{"compound": "zirconium monogermanide", "space_group": "Pnma", "method": "DFT-PBE", "cell volume V (8 atoms) [Å³]": 151.5}
{"compound": "AlB2-type lutetium diboride", "space_group": "P6/mmm", "method": "rev-vdW-DF2", "cell volume V (Z = 1) [Å³]": 33.18}